Computed values

Compound  Space group  Theory  Result
La2S2Te  No. 71  rev-vdW-DF2  unit cell volume (Z = 2) 359.9 Å³; volume per atom 35.99 Å³
Ga2ZnGd9  No. 65  HISS  unit cell volume (Z = 2) 708.2 Å³
Sn4SeTe3  No. 123  PBEsol  unit cell volume (8 atoms) 238.3 Å³
Th2N2Te  No. 139  r2SCAN  unit cell volume 221.9 Å³; number of formula units Z 2